Compound	Space group	Method	Result
Mg14MnSb	P-6m2, No. 187	r²SCAN	distance between the nearest magnesium and manganese atoms 3.08 Å; distance between nearest magnesium atoms 3.09 Å; distance between the nearest magnesium and antimony atoms 3.16 Å
AuGe2Pd	P2_1/m, No. 11	r²SCAN	distance between the nearest palladium and germanium atoms 2.47 Å; distance between the nearest gold and germanium atoms 2.58 Å
Br5Pu2	P2_1/m, No. 11	r2SCAN+rVV10	distance between the nearest plutonium and bromine atoms 2.93 Å
AgGe3Pt4Y2	P-4m2, No. 115	r²SCAN	distance between the nearest platinum and germanium atoms 2.37 Å; distance between the nearest platinum and silver atoms 2.70 Å; distance between the nearest yttrium and platinum atoms 3.06 Å
Co2K2O6Pa	P1, No. 1	r2SCAN+U	distance between the nearest cobalt and oxygen atoms 1.77 Å; distance between the nearest protactinium and oxygen atoms 2.11 Å; distance between the nearest potassium and oxygen atoms 2.71 Å
Y2MnNi4P3	P-4m2	r²SCAN	distance between the nearest nickel and phosphorus atoms 2.22 Å; distance between the nearest manganese and nickel atoms 2.35 Å; distance between the nearest yttrium and phosphorus atoms 2.92 Å
Ni5SiZr	P4/mmm, No. 123	r²SCAN	distance between the nearest nickel and silicon atoms 2.28 Å; distance between the nearest zirconium and nickel atoms 2.63 Å
DyPSe4	P-1	r2SCAN+rVV10	distance between the nearest phosphorus and selenium atoms 2.16 Å; distance between the nearest dysprosium and selenium atoms 2.83 Å
CuTe2Br	P21/c	r2SCAN+rVV10	distance between the nearest copper and bromine atoms 2.46 Å; distance between the nearest copper and tellurium atoms 2.52 Å
LaPt9Y2	R-3m, No. 166	r²SCAN	distance between nearest platinum atoms 2.66 Å; distance between the nearest yttrium and platinum atoms 3.07 Å; distance between the nearest lanthanum and platinum atoms 3.12 Å
Li2Np2S6U	C2/m, No. 12	r²SCAN	distance between the nearest uranium and sulfur atoms 2.68 Å; distance between the nearest lithium and sulfur atoms 2.74 Å; distance between the nearest neptunium and sulfur atoms 2.76 Å
Br6LiRb2Sb	Fm-3m, No. 225	r2SCAN+rVV10	distance between the nearest lithium and bromine atoms 2.67 Å; distance between the nearest antimony and bromine atoms 2.77 Å; distance between the nearest rubidium and bromine atoms 3.85 Å
BiCu4P10	R3m, No. 160	r²SCAN	distance between nearest phosphorus atoms 2.19 Å; distance between the nearest copper and phosphorus atoms 2.22 Å; distance between the nearest copper and bismuth atoms 2.88 Å
BBaCuLaO5	P4bm, No. 100	r²SCAN	distance between the nearest boron and oxygen atoms 1.38 Å; distance between the nearest copper and oxygen atoms 1.96 Å; distance between the nearest lanthanum and oxygen atoms 2.52 Å; distance between the nearest barium and oxygen atoms 2.81 Å
O6TaV2	P4_2/mnm, No. 136	r²SCAN	distance between the nearest vanadium and oxygen atoms 1.94 Å; distance between the nearest tantalum and oxygen atoms 1.98 Å
Hf2Pt2Sn	P4/mbm, No. 127	r²SCAN	distance between the nearest hafnium and platinum atoms 2.75 Å; distance between the nearest platinum and tin atoms 2.94 Å
Ce4O10Pa	I4/m, No. 87	r²SCAN	distance between the nearest protactinium and oxygen atoms 2.30 Å; distance between the nearest cerium and oxygen atoms 2.35 Å
MgPdY4	F-43m, No. 216	r²SCAN	distance between the nearest yttrium and palladium atoms 2.87 Å; distance between nearest magnesium atoms 3.12 Å; distance between the nearest yttrium and magnesium atoms 3.36 Å
tin monosulfide (SnS)	Fddd, No. 70	r2SCAN+rVV10	distance between the nearest tin and sulfur atoms 2.65 Å
GaIn3La12	P4/mmm, No. 123	r²SCAN	distance between the nearest lanthanum and gallium atoms 3.49 Å; distance between nearest lanthanum atoms 3.49 Å; distance between the nearest lanthanum and indium atoms 3.57 Å
Zr2CoCu	P21/m	r²SCAN	distance between the nearest cobalt and copper atoms 2.64 Å; distance between the nearest zirconium and cobalt atoms 2.65 Å
Sr2Mn12P7	P-6	r²SCAN	distance between the nearest manganese and phosphorus atoms 2.33 Å; distance between the nearest strontium and phosphorus atoms 3.04 Å
Sc3Ru2Al	P4/mmm	r²SCAN	distance between the nearest scandium and ruthenium atoms 2.72 Å; distance between the nearest scandium and aluminum atoms 2.95 Å
Cu5PdZn2	Pbam, No. 55	r²SCAN	distance between nearest copper atoms 2.54 Å; distance between the nearest copper and zinc atoms 2.54 Å; distance between the nearest palladium and zinc atoms 2.58 Å
NiSiSr	C2/m, No. 12	r²SCAN	distance between the nearest nickel and silicon atoms 2.22 Å; distance between the nearest strontium and nickel atoms 2.97 Å
CsRb2Tl3F6	C2/m	r²SCAN	distance between the nearest thallium and fluorine atoms 2.55 Å; distance between the nearest rubidium and fluorine atoms 2.73 Å; distance between the nearest cesium and fluorine atoms 2.92 Å
FeHfZr	C2/m, No. 12	r²SCAN	distance between the nearest zirconium and iron atoms 2.57 Å; distance between the nearest hafnium and iron atoms 2.61 Å
Ag2Ba5OPd	Cmc2_1, No. 36	r²SCAN	distance between the nearest barium and oxygen atoms 2.40 Å; distance between the nearest barium and palladium atoms 3.10 Å; distance between the nearest barium and silver atoms 3.44 Å
GdO9Sb3	P2_1/m, No. 11	r²SCAN	distance between the nearest antimony and oxygen atoms 1.88 Å; distance between the nearest gadolinium and oxygen atoms 2.35 Å
CoFe4Pd15	P4/mmm, No. 123	r²SCAN	distance between the nearest iron and palladium atoms 2.71 Å; distance between the nearest cobalt and palladium atoms 2.72 Å; distance between nearest palladium atoms 2.72 Å
BaMnSe4Si	P2_1/m, No. 11	r2SCAN+rVV10	distance between the nearest silicon and selenium atoms 2.24 Å; distance between the nearest manganese and selenium atoms 2.52 Å; distance between the nearest barium and selenium atoms 3.30 Å
Ag2Pd5Sb	I4/mmm, No. 139	r²SCAN	distance between nearest palladium atoms 2.77 Å; distance between the nearest palladium and antimony atoms 2.77 Å; distance between the nearest palladium and silver atoms 2.82 Å